Calculated properties

| formula | space group | case | functional | result |
|---|---|---|---|---|
| orthorhombic YO(NO3) | Pcca | T/K = 300 | r2SCAN+rVV10 | median heat-carrier speed 3.1 km/s |
| rhombohedral CsCr(CO3)2 | R-3 | T/K = 300 | r2SCAN+U | κ-weighted median phonon group velocity for transport along the least conductive direction 2.1 km/s; median relaxation time τ of the heat carriers in the most thermally resistive direction 16 ps |
| VSe4 | C2/c | at 300 K | r2SCAN+rVV10 | κ-weighted median phonon group velocity for transport along the least conductive direction 0.99 km/s; median relaxation time τ of the heat carriers in the most thermally resistive direction 22 ps |
| triclinic Cu3Mo2O9 | P-1 | T/K = 300 | r2SCAN | κ-weighted median phonon group velocity for transport along the most conductive direction 1.5 km/s |
| rhombohedral KV(SO4)2 | R-3 | T/K = 600 | r2SCAN+U | κ-weighted median phonon group velocity for transport along the least conductive direction 1.5 km/s; median relaxation time τ of the heat carriers in the most thermally resistive direction 1.2 ps |